Crystal, Symmetry, Method, Result
BaCaTe₂, "P4/mmm, #123", DFT-PBEsol, cell volume V 148.5 Å³; number of formula units Z 1
Ti₄InC₂O, "P6̄m2, #187", r2SCAN+rVV10, cell volume V (Z = 1) 98.57 Å³
PrCr₃B₃, "P6₃/mmc, #194", DFT-PBE, cell volume V 187.5 Å³; number of formula units Z 2; volume per atom 13.39 Å³
TiCo₂Si, "Fm3̄m, #225", SCAN, cell volume V 185.4 Å³; number of atoms in the cell 16
AlIn₂Ga₃N₆, "Cm, #8", GFN1-xTB (tight binding), cell volume V (24 atoms) 339.2 Å³; volume per atom 14.13 Å³
TiAgAl₂, "P6̄m2, #187", DFT-r2SCAN, cell volume V 65.15 Å³; number of atoms in the cell 4
CoPtNi3Al3, P4mm, DFT (LDA), cell volume V 92.22 Å³; number of atoms in the cell 8; volume per atom 11.53 Å³
RaRh₂Ge₂, "I4/mmm, #139", DFT-r2SCAN, cell volume V (10 atoms) 225.1 Å³; volume per atom 22.51 Å³
CsBaBi, "P4/nmm, #129", r2SCAN+rVV10, cell volume V (6 atoms) 322.6 Å³
Li7Al, Pm-3, DFT-PBE, cell volume V (8 atoms) 146.6 Å³
Tl₂BiInCl₆, "R3, #146", r2SCAN+rVV10, "cell volume V (hexagonal axes, 30 atoms) 916.5 Å³"
BS, "I4/m, #87", DFT-r2SCAN, cell volume V 436.2 Å³; number of formula units Z 16